Simulation summary

| compound | space group | system | theory | frequency at which the normalised accumulated lattice thermal conductivity reaches 50% [1/cm] | frequency at which the normalised accumulated lattice thermal conductivity reaches 90% [1/cm] |
|---|---|---|---|---|---|
| otavite (CdCO3) | - | calculated at 300 K | DFT (r2SCAN) | 63 | 149 |
| LaSiP3 | #14 | calculated at 300 K | DFT (r2SCAN) | 46 | 132 |
| ZrF4 | #14 | calculated at 300 K | DFT (r2SCAN) | 67 | 189 |
| Cu3ScS3 | R-3 | at 300 K | DFT (r2SCAN) | 46 | 77 |
| YbI2 | #164 | calculated at 300 K | r2SCAN+rVV10 | 29 | 53 |
| MgGaCrS4 | Imma | at 600 K | DFT (r2SCAN) | 49 | 160 |
| Cd2GeP4 | #62 | calculated at 300 K | DFT (r2SCAN) | 36 | 114 |
| Co2SrF6 | #162 | calculated at 300 K | r2SCAN+U | 55 | 146 |